First-principles data

La2CN3Cl (space group Cmmm), hole carriers by HSE06 with spin–orbit coupling => Seebeck coefficient S at T = 900 K and doping concentration 1e+18 cm⁻³ 688 μV/K, Seebeck coefficient S at T = 900 K and doping concentration 1e+19 cm⁻³ 490 μV/K, Seebeck coefficient S at T = 900 K and doping concentration 1e+20 cm⁻³ 293 μV/K, Seebeck coefficient S at T = 900 K and doping concentration 1e+21 cm⁻³ 98 μV/K
intermetallic RhIn2 (space group Cmc21), uniaxial strain ε = -1.5% along [001] by MACE-MPA-0 (machine-learned potential) => lowest Γ-point phonon frequency excluding acoustic modes (imaginary reported as negative) 34.49 cm⁻¹